| compound | space group | system | functional | remark | result | expt. |
|---|---|---|---|---|---|---|
| CoFeLaSi2 | No. 119 | - | r²SCAN | - | Néel point 265 K; mean-field critical temperature 568 K; Weiss temperature θ_W -1130 K; magnon bandwidth 373 meV | - |
| PdBi2 | I4/mmm | - | r2SCAN+rVV10 | - | relaxation strain of the exfoliated layer -3.0 %; interlayer d-spacing of the bulk 6.52 Å; shortest interlayer contact 3.83 Å | - |
| zinc tin phosphide | No. 115 | under biaxial strain of +1.6% in the (001) plane, other dimensions fixed | SCAN | - | energy relative to the unstrained structure 5.994 meV/atom; ⟨σ_∥⟩ (tension positive) 2.754 GPa | - |
| AlPSe4 | No. 112 | - | r²SCAN | signs depend on the cell's orientation | SHG coefficient d14 28.4 pm/V | - |
| CrPTeS3 | No. 12 | - | r2SCAN+rVV10 | - | E_hull 70 meV/atom; cohesive energy of the solid 3.65 eV/atom; ρ_calc 3.65 g/cm3; formation energy with SOC -0.480 eV/atom | - |
| Au3Ag | No. 139 | - | r²SCAN | - | compression modulus 140 GPa | - |
| Au3AsS3 | No. 161 | - | r2SCAN with spin–orbit coupling | - | σ_a/τ (undoped, 900 K) 0.00023 ×10¹⁸ per Ω m s; conductivity-to-relaxation-time ratio (undoped, c direction, 900 K) 0.00024 ×10¹⁸ per Ω m s | - |
| ReTi2Si(101) slab | No. 40 | - | GGA-PBEsol | - | E_surf 2.30 J m-2 | - |
| sinoite (disilicon dinitride oxide) | - | nitrogen–silicon divacancy (v_N–v_Si) | PBE0 | v_N–v_Si(-3) can rearrange into a lower defect; v_N–v_Si(-3) may not be converged; v_N–v_Si can rearrange into a lower defect; v_N can rearrange into a lower defect; the host may rearrange around v_Si(-2); v_Si can rearrange into a lower defect | E_bind ((v_N-v_Si)[3-] formed from v_N[-] + v_Si[2-], energy cost of separating the pair) 5.07 eV | - |
| FeSr2SbO6 | No. 87 | - | r2SCAN with spin–orbit coupling | - | magnetic anisotropy energy density -0.22 MJ/m³; magnetic anisotropy energy (MAE) -0.17 meV per magnetic atom | - |
| calcium carbide | No. 139 | - | r2SCAN+rVV10 | - | ρ_calc 2.26 g/cm3; decomposition energy ΔE_d (compound minus competing phases) 106 meV/atom; cohesive energy of the solid 6.02 eV/atom | density 2.22 g/cm³ (tetragonal, 298 K) |
| ordered Mg0.25Zn0.75S | No. 156 | - | LDA+U | - | CBM effective mass 0.18 m₀ | - |
| AlRhY4 | No. 216 | neutral missing Al atom, μ_Al at the Al-rich limit | r²SCAN | - | formation energy before geometry optimization 2.59 eV | - |
| K3Zn2F7 | I4/mmm | (101) surface, ending in half a plane of K over F, K and F | r²SCAN | - | E_surf 0.49 J m-2 | - |
| Y4CTe2Se | No. 10 | - | HSE | - | calculated band gap including spin-orbit coupling 0.00 eV | - |
| Sc5Y2N7 | No. 12 | - | GGA-PBEsol | - | compression modulus 195 GPa | - |